Calculated properties

Task: estimate the PBEsol+SOC result for CdCoOS in P4/nmm (remark: another spin order may be lower).
Answer: net magnetic moment 0.86 μB per formula unit

Q: What does rev-vdW-DF2 give for FeCo5Ga2 in I4/mmm?
A: The net magnetic moment is 8.84 μB/formula unit.

Q: What does LAK give for CrFeCuGa in P4mm?
A: The magnetic moment is 0.00 μB per formula unit.

Q: What does LDA+SOC give for FeSn2 in Fddd?
A: The total magnetic moment is 1.72 μB/formula unit.

Task: estimate the r²SCAN+rVV10 result for TaCBr in P3m1.
Answer: net moment m per formula unit 0.00 Bohr magnetons

Q: What does r²SCAN give for FeNiB in P4/nbm (remark: the magnetic order is undecided)?
A: The magnetic moment per formula unit is 2.50 μB.

Q: What does r²SCAN+U give for VOF in Pnma?
A: The magnetic moment is 2.00 μB per formula unit.

Task: estimate the r²SCAN+rVV10 result for KGa2UCl8 in P2/m.
Answer: total magnetic moment 0.00 μB/formula unit

Q: What does r²SCAN+rVV10 give for Pd5Cd5Sb in I4mm?
A: The total magnetic moment per formula unit is 0.00 μB.

Q: What does r²SCAN give for Y5BeS4 in I4/m?
A: The total spin moment is 0.00 μB per formula unit.

Q: What does r²SCAN+U give for RbNa7Co2O6 in C2/m?
A: The magnetic moment is 0.00 μB per formula unit.

Q: What does r²SCAN+rVV10 give for CsLuZn2Te4 in P-3m1?
A: The magnetic moment is 0.00 μB/formula unit.

Task: estimate the r²SCAN result for Ba(N3)Cl in P21/m.
Answer: total magnetic moment 0.00 μB/formula unit

Q: What does r²SCAN+rVV10 give for NiTeSe5 in Immm?
A: The net moment m per formula unit is 0.00 Bohr magnetons.

Task: estimate the r²SCAN+rVV10 result for Mn2FeB2 in Cmmm.
Answer: magnetic moment per formula unit 6.66 μB

Q: What does GGA-PBEsol give for CrMoN2 in Cm?
A: The total spin moment per formula unit is 0.00 μB.